HSE06 predicts that Mg5TeSe4 (space group Immm, No. 71) has a volume of the conventional unit cell of 429.0 Å³ and a number of formula units Z of 2.
SevenNet-0 (machine-learned potential) predicts that β-tin nitride has a volume of the conventional unit cell of 243.6 Å³ and a number of formula units Z of 2.
PBE+U predicts that manganese metasilicate clinopyroxene has a volume of the conventional unit cell of 486.0 Å³, a number of atoms in the cell of 40 and a volume per atom of 12.15 Å³.
PBE gives Ga5AlN6 (space group P31m, No. 157) a volume of the conventional unit cell (Z = 1) of 138.8 Å³.
SOGGA gives La4PAsBiSb (space group P2/m) a volume of the conventional unit cell (Z = 1) of 242.9 Å³.
PET-OMAD-S (machine-learned potential) predicts that Ir6Sc2B (space group Fm-3m, No. 225) has a volume of the conventional unit cell (Z = 4) of 506.4 Å³.
r2SCAN+U gives MnFe3O10P2 (space group C2, No. 5) a volume of the conventional unit cell of 1443 Å³, a number of atoms in the cell of 128 and a volume per atom of 11.27 Å³.
r²SCAN gives Au2SrO4 (space group I41/a, No. 88) a volume of the conventional unit cell (28 atoms) of 393.1 Å³.
r²SCAN gives Be2Pd3Sr (space group P6/mmm, No. 191) a volume of the conventional unit cell (6 atoms) of 94.02 Å³.
PET-MAD-S 1.6 (machine-learned potential) gives Ga3Al5P4As4 (space group Cm, No. 8) a volume of the conventional unit cell (32 atoms) of 706.7 Å³ and a volume per atom of 22.09 Å³.
rMS-RPBEl predicts that Fe4SiGe3 (space group Im-3m, No. 229) has a volume of the conventional unit cell (16 atoms) of 182.5 Å³.
BEEF-vdW gives GaCu2Nb (space group P4/mmm, No. 123) a volume of the conventional unit cell of 58.17 Å³, a number of formula units Z of 1 and a volume per atom of 14.54 Å³.
r2SCANh gives CuPrSe2 (space group P21/c, No. 14) a volume of the conventional unit cell of 366.2 Å³ and a number of atoms in the cell of 16.
r²SCAN predicts that CuFe3NbHf (space group R3m, No. 160) has a volume of the conventional unit cell (hexagonal axes) of 250.4 Å³, a number of atoms in the cell of 18 and a volume per atom of 13.91 Å³.
r²SCAN gives Zn2Cu3 (space group C2/m, No. 12) a volume of the conventional unit cell of 122.4 Å³ and a number of atoms in the cell of 10.
r²SCAN predicts that Al3Ni3Er5Ge4 (space group Pmmn, No. 59) has a volume of the conventional unit cell of 538.8 Å³ and a number of atoms in the cell of 30.
HSE06 predicts that Rh2SrP2 (space group P3221, No. 154) has a volume of the conventional unit cell of 272.6 Å³ and a number of atoms in the cell of 15.
PBEsol gives delafossite AgScO2 a volume of the conventional unit cell (hexagonal axes, 12 atoms) of 162.3 Å³.
r2SCAN+rVV10 predicts that InAu2AgTe4 (space group I-42m, No. 121) has a volume of the conventional unit cell of 499.8 Å³ and a number of atoms in the cell of 16.
MACE-MPA-0 (machine-learned potential) gives SnNb3Hf3Si (space group R-3, No. 148) a volume of the conventional unit cell (hexagonal axes, Z = 6) of 903.5 Å³.
PET-MAD-S 1.6 (machine-learned potential) predicts that Cu2Cd2PAs (space group P-6m2, No. 187) has a volume of the conventional unit cell of 105.5 Å³ and a number of formula units Z of 1.
r2SCAN+U gives Cu2MgP2O8 (space group C2, No. 5) a volume of the conventional unit cell of 284.4 Å³, a number of atoms in the cell of 26 and a volume per atom of 10.94 Å³.
LDA predicts that AuRb2Br (space group R-3m, No. 166) has a volume of the conventional unit cell (hexagonal axes, 12 atoms) of 448.9 Å³.
r²SCAN predicts that Ba2Sr2P2O (space group I4/mmm) has a volume of the conventional unit cell (14 atoms) of 400.1 Å³.